Computed values

When LaAuCdSb2 (space group P3m1, #156) is calculated with rVV10, the volume of the unit cell (Z = 1) is 153.8 Å³.
We ran GGA-PBE on In4Sb3P (space group P-43m, #215) and found that its volume of the unit cell is 270.4 Å³ and its number of formula units Z is 1.
We ran r²SCAN on ZnTiO3 (space group I4/mcm) and found that its volume of the unit cell (20 atoms) is 208.9 Å³.
We ran r²SCAN on Sr2ZnGa3 (space group Cm, #8) and found that its volume of the unit cell (Z = 2) is 280.8 Å³.
When antifluorite sodium selenide is calculated with SevenNet-0 (machine-learned potential), the volume of the unit cell (12 atoms) is 326.7 Å³.
When Ti3Ag (space group Pm-3n, #223) is calculated with GGA-PBEsol, the volume of the unit cell (Z = 2) is 130.1 Å³.
When NbSn2S3Se3 (space group R3, #146) is calculated with rev-vdW-DF2, the volume of the unit cell (hexagonal axes, 27 atoms) is 660.7 Å³.
When HfPt5Al (space group P4/mmm) is calculated with r²SCAN, the volume of the unit cell (7 atoms) is 113.5 Å³.
We ran r²SCAN on K2Na2SiCN4 (space group Cm, #8) and found that its volume of the unit cell (Z = 2) is 356.5 Å³.
When Y2Tc3Si4 (space group P2_1/c, #14) is calculated with r²SCAN, the volume of the unit cell (Z = 2) is 290.0 Å³ and the volume per atom is 16.11 Å³.
We ran HSE on MgZn5Se4Te2 (space group P3m1, #156) and found that its volume of the unit cell is 307.5 Å³ and its number of formula units Z is 1.
When Sr5Fe3F19 (space group Cc, #9) is calculated with r2SCAN+U, the volume of the unit cell is 1497 Å³ and the number of formula units Z is 4.
When GeSi3 (space group Fmm2, #42) is calculated with SevenNet-l3i5 (machine-learned potential), the volume of the unit cell (16 atoms) is 356.8 Å³.
When Ba2Ag2BiSb (space group P-6m2, #187) is calculated with HSE, the volume of the unit cell is 196.4 Å³ and the number of atoms in the cell is 6.
When Li2YScAg2In2 (space group P-4m2, #115) is calculated with r²SCAN, the volume of the unit cell (Z = 1) is 154.6 Å³ and the volume per atom is 19.32 Å³.
We ran r2SCAN+U on Li2CrO3 (space group C2/m, #12) and found that its volume of the unit cell is 200.6 Å³ and its number of atoms in the cell is 24.